{"compound": "TiIr7", "space_group": "Fm-3m", "method": "HSE06", "formation energy from the elements [eV/atom]": -0.42}
{"compound": "SrS (100) on InP (100)", "method": "r2SCAN+rVV10 with HSE06 band edges", "valence band discontinuity ΔEv (positive if higher in SrS) [eV]": -1.23, "conduction band discontinuity ΔEc (positive if higher in SrS) [eV]": 0.803}
{"compound": "4H-SiC", "system": "Ge-on-Si substitution next to a missing Si atom (Ge(Si)–v(Si))", "method": "r²SCAN", "remark": "Ge_Si–v_Si can rearrange into a lower defect; v_Si can rearrange into a lower defect", "association energy (energy cost of separating the pair) for (Ge(Si)–v(Si))′ from Ge(Si)× + v(Si)′ [eV]": -0.05, "association energy (energy cost of separating the pair) for (Ge(Si)–v(Si))′′ from Ge(Si)× + v(Si)′′ [eV]": -0.04, "association energy (energy cost of separating the pair) for (Ge(Si)–v(Si))′′′ from Ge(Si)× + v(Si)′′′ [eV]": -0.07}
{"compound": "triclinic BaZnP₂O₇", "space_group": "No. 2", "method": "r2SCAN+rVV10", "calculated direct band gap [eV]": 5.27}